Calculated properties

r²SCAN+rVV10 run on C4H16B2N2 in P-1, No. 2 finished: mean C Bader volume = 8.8 Å³, mean H Bader volume = 7.6 Å³, mean B Bader volume = 2.6 Å³, mean N Bader volume = 9.8 Å³
r²SCAN+U+rVV10 run on Cs6Fe2O5 in C2/m, No. 12 finished: mean Cs Bader volume = 33.8 Å³, mean Fe Bader volume = 17.0 Å³, mean O Bader volume = 17.8 Å³
r²SCAN+U run on CoK3O3 in P63/m, No. 176 finished: mean K Bader volume = 20.5 Å³, mean Co Bader volume = 14.8 Å³, mean O Bader volume = 19.1 Å³
r²SCAN run on PTi3 in I-4, No. 82 finished: mean Ti Bader volume = 13.3 Å³, mean P Bader volume = 21.6 Å³
r²SCAN+U+rVV10 run on H4N2O3W in P3221, No. 154 finished: mean W Bader volume = 9.4 Å³, mean O Bader volume = 15.2 Å³, mean N Bader volume = 11.0 Å³, mean H Bader volume = 2.7 Å³
r²SCAN+rVV10 run on AgBiGe2Se6 in C2/c finished: mean Ag Bader volume = 20.8 Å³, mean Bi Bader volume = 24.8 Å³, mean Ge Bader volume = 16.3 Å³, mean Se Bader volume = 31.2 Å³
r²SCAN run on GeRh3Ti2 in Cmmm, No. 65 finished: mean Ti Bader volume = 9.2 Å³, mean Rh Bader volume = 17.9 Å³, mean Ge Bader volume = 14.4 Å³
r²SCAN+rVV10 run on NH4VO2(SO4)·3H2O in P21 finished: mean N Bader volume = 14.1 Å³, mean H Bader volume = 2.0 Å³, mean V Bader volume = 6.7 Å³, mean S Bader volume = 3.5 Å³, mean O Bader volume = 15.7 Å³
r²SCAN+rVV10 run on Fr2MnS4V in C2/c, No. 15 finished: mean Fr Bader volume = 42.2 Å³, mean Mn Bader volume = 13.4 Å³, mean V Bader volume = 10.0 Å³, mean S Bader volume = 34.2 Å³
r²SCAN run on CoAu5Zn6 in C2/m finished: mean Co Bader volume = 13.2 Å³, mean Au Bader volume = 19.8 Å³, mean Zn Bader volume = 11.5 Å³
r²SCAN run on C2In3Y9 in P-3m1, No. 164 finished: mean Y Bader volume = 19.0 Å³, mean In Bader volume = 46.7 Å³, mean C Bader volume = 19.1 Å³
r²SCAN run on O8PaScV2 in I-4, No. 82 finished: mean Sc Bader volume = 8.4 Å³, mean Pa Bader volume = 14.4 Å³, mean V Bader volume = 7.6 Å³, mean O Bader volume = 12.0 Å³
r²SCAN run on Ga3Sn4 in C2/m, No. 12 finished: mean Ga Bader volume = 20.2 Å³, mean Sn Bader volume = 27.1 Å³
r²SCAN run on Au12In3Al in P4/mmm finished: mean Au Bader volume = 19.4 Å³, mean In Bader volume = 15.5 Å³, mean Al Bader volume = 8.2 Å³
r²SCAN+rVV10 run on NaPaS3 in R-3 finished: mean Na Bader volume = 9.9 Å³, mean Pa Bader volume = 18.8 Å³, mean S Bader volume = 33.6 Å³
r²SCAN run on Ce2NbReN6 in P21/c finished: mean Ce Bader volume = 16.0 Å³, mean Nb Bader volume = 9.6 Å³, mean Re Bader volume = 10.1 Å³, mean N Bader volume = 11.8 Å³